{"formula": "BiCa2Pd5Zn2", "sg": "#127", "xc": "r²SCAN", "D(E_F) with spin-orbit interaction [per eV per atom]": 0.21}
{"formula": "Ga6AlPSb6", "sg": "Imm2", "case": "-2% biaxial strain in the (001) plane", "xc": "HSE06", "unit-cell edge length a [Å]": 4.189, "b [Å]": 29.34, "c-axis length [Å]": 6.133, "mass per unit volume [g cm⁻³]": 5.317, "avg. NN distance r_NN [Å]": 2.556, "shortest bond length from P to its first coordination sphere [Å]": 2.386}
{"formula": "CrTaTi", "sg": "#74", "xc": "r²SCAN", "total magnetic moment per atom [Bohr magnetons per atom]": 0.00}
{"formula": "CuMnP2Sr", "sg": "#119", "xc": "r²SCAN", "remark": "not the ground state; doubtful", "wavenumber of the lowest-lying optical phonon at the Brillouin zone centre (negative if imaginary) [cm^-1]": 97.08}
{"formula": "PTa2", "sg": "#58", "xc": "r²SCAN", "average Ta Bader charge [e]": 0.82, "average P Bader charge [e]": -1.63}
{"formula": "wurtzite-kesterite Ag2S4SiZn", "xc": "r²SCAN", "remark": "signs depend on the cell's orientation", "electronic contribution to the Pockels coefficient r11 [pm/V]": 1.54, "electronic contribution to the Pockels coefficient r21 [pm/V]": -0.64, "electronic contribution to the Pockels coefficient r62 [pm/V]": -0.61, "electronic contribution to the Pockels coefficient r53 [pm/V]": -0.58, "electronic contribution to the Pockels coefficient r31 [pm/V]": -0.59, "electronic contribution to the Pockels coefficient r23 [pm/V]": 0.61}
{"formula": "N12O4PTi12", "sg": "#217", "xc": "r²SCAN", "V/N [Å3/atom]": 10.1}
{"formula": "Ca4PdZn3", "sg": "#25", "xc": "r²SCAN", "electric field gradient (EFG) V_zz at palladium nuclei [×10²¹ V/m²]": -4.79, "η of the EFG at Pd": 0.79, "abs(C_Q) for Pd [MHz]": 76.4, "position of the highest-frequency peak in the palladium NQR spectrum [MHz]": 20.9}